DFT results

szomolnokite (FeSO4·H2O) [C2/c]
functional: LAK
isotropic shear modulus: 22.6 GPa
isotropic Young's modulus: 59.6 GPa
isotropic Poisson's ratio: 0.317
elastic constant C11: 128 GPa
elastic constant C12: 62.3 GPa
elastic constant C13: 37.4 GPa

InGaF6 (indium gallium fluoride) [R-3]
functional: PET-MAD-S 1.6 (machine-learned potential)
lowest optical phonon at the zone centre (negative if imaginary): 137.6 cm⁻¹

half-Heusler HfNiSn [F-43m]
functional: optB88-vdW
bulk modulus: 130 GPa

PuGeI6 [C2/m]
functional: r2SCAN+rVV10
mean Bader basin volume (Pu): 21.1 Å³
mean Bader basin volume (Ge): 18.9 Å³
mean Bader basin volume (I): 46.7 Å³

LiMg5B10C2 [Amm2], spin-orbit: if heavy
functional: isotropic Eliashberg theory in r2SCAN
superconducting temperature by isotropic Eliashberg theory: 1.1 K

Lu3Au/a-HfO2 interface
functional: r2SCAN with HSE06 band edges
remark: a learned potential made the glass; doubtful
hole barrier: 4.55 eV

PtB2S4O16 [P-1], (-111) surface, ending in O (out of BO) over O, B (out of BO) and 4 O, from the bulk band edges
functional: hybrid DFT (HSE06)
surface electron affinity: 3.91 eV

Ti2PdAl3 [P63/mmc]
functional: DFT (r2SCAN)
interband ε2 (3 eV): 11
interband ε2 (5 eV): 13

NaLiCe2Br8 (sodium lithium cerium bromide) [P2/m]
functional: hybrid DFT (HSE06)
sizes of the largest moments within atomic spheres (Ce): 0.99 μB

I4mm Pb2ZrTiO6(110) [perovskite (100)] with a P-43n Ag3PO4(100) overlayer
functional: r2SCAN+rVV10
work of separation: 1.48 J/m²
shortest distance across: 2.08 Å

ZrSi2/Si(110) Schottky contact, with Bi segregation
functional: r2SCAN with HSE06 band edges
remark: this method failed its lab check
electron barrier: 0.36 eV
hole barrier: 0.75 eV

Os2VGe (osmium vanadium germanide) [Fm-3m]
functional: DFT (r2SCAN)
shear modulus: 123 GPa
Young's modulus: 323 GPa

CoNbO4 (cobalt niobium oxide) [C2/m], N incorporated on the O sublattice, 4i site, fractional coordinates 0.26, 0, 0.64, in equilibrium with the competing phases the host would decompose into
functional: r2SCAN with HSE06 band edges
formation energy with Fermi level at valence band top (charge +1): 2.48 eV
formation energy with Fermi level at valence band top (charge 0): 3.84 eV
formation energy with Fermi level at valence band top (charge -1): 6.08 eV

TaNbW intermetallic [Cmcm]
functional: DFT (r2SCAN)
reflectance (450 nm): 53 %
reflectance (550 nm): 54 %
reflectance (633 nm): 55 %
reflectance (650 nm): 55 %

C4H6CdClN2O4P [P-1]
functional: r2SCAN and r2SCAN+rVV10
electronic permittivity: 2.98
ionic permittivity: 2.11
refractive index: 1.73
birefringence: 0.197
reflectance below the gap: 0.071
electronic polarisability: 19.4 Å³ per formula unit

InAsSe3 [Cmc21]
functional: r2SCAN and r2SCAN+rVV10
remark: signs depend on the cell's orientation
Pockels coefficient (r51): -17.3 pm/V
Pockels coefficient (r33): 8.68 pm/V
Pockels coefficient (r13): -4.38 pm/V
Pockels coefficient (r23): 2.41 pm/V
Pockels coefficient (r42): 1.77 pm/V

PbGeSi [P-1]
functional: DFT (r2SCAN)
volume: 27.1 Å³ per atom

NaPbTaO5 (sodium lead tantalum oxide) [C2/c]
functional: DFT (r2SCAN)
r2SCAN gap without the coupling: 1.62 eV

ScF3 [P63/mmc]
functional: DFT (PBEsol)
hole mass (harmonic mean over directions): 2.082 m_e

Sr3(BO3)P [P63/mmc]
functional: DFT (r2SCAN)
magnetic moment: 0.00 μB per atom

Cd4BeS5 (cadmium beryllium sulfide) [I-4]
functional: DFT (r2SCAN)
electron Frohlich coupling: 0.625
electron polaron binding: 24 meV
electron polaron mass: 0.22 m_e
hole Frohlich coupling: 1.37
hole polaron binding: 54 meV
hole polaron mass: 1.2 m_e

Li2Nd2Si3 [Cmcm]
functional: DFT (r2SCAN)
bulk modulus: 70 GPa

YPtAl4Ge2 (yttrium platinum aluminum germanide) [R-3m]
functional: DFT (r2SCAN)
mean Bader charge (Y): 1.72 e
mean Bader charge (Pt): -4.51 e
mean Bader charge (Al): 1.90 e
mean Bader charge (Ge): -2.41 e

AcVO4 (actinium vanadium oxide) [I41/amd]
functional: DFT (r2SCAN)
electrons per atom (filled shells, O 2p): 4.8
band centre from the valence band top (filled shells, O 2p): -1.70 eV

Pb6Se5 (lead selenide) [C2/m], (10-1)-oriented surface, outermost layer Pb6Se5, subsurface Pb6Se5
functional: r2SCAN+rVV10
tensile surface stress averaged over directions: -0.4 N/m

Fe2Mn3Ni intermetallic [C2/m]
functional: DFT (PBEsol)
remark: not the ground state; doubtful
bulk modulus: 234 GPa

ScMgAu intermetallic [Pnma]
functional: DFT (r2SCAN)
mean Bader basin volume (Sc): 11.9 Å³
mean Bader basin volume (Mg): 7.3 Å³
mean Bader basin volume (Au): 40.0 Å³

Hf3Ni4Bi4 intermetallic [I-42m]
functional: hybrid DFT (HSE06)
calculated least direct gap: 1.15 eV
calculated band gap with spin-orbit coupling: 0.56 eV
calculated least direct gap with spin-orbit coupling: 1.05 eV

NaTl(BF4)2 [P-3]
functional: DFT (r2SCAN)
calculated least direct gap with spin-orbit coupling: 6.39 eV

Ba5Sb8S17 [C2/c]
functional: r2SCAN+rVV10
energy above hull: 30 meV/atom
cohesive energy: 3.95 eV/atom
density: 4.43 g/cm³
formation energy with spin-orbit coupling: -1.081 eV/atom

C7H6ClNS [P21/c]
functional: r2SCAN+rVV10
mean Bader charge (C): 0.05 e
mean Bader charge (H): 0.21 e
mean Bader charge (N): -1.30 e
mean Bader charge (S): -0.06 e
mean Bader charge (Cl): -0.24 e

LiScPtSi [F-43m]
functional: SevenNet-l3i5 (machine-learned potential)
remark: without LO-TO splitting
highest zone-center phonon: 295 cm⁻¹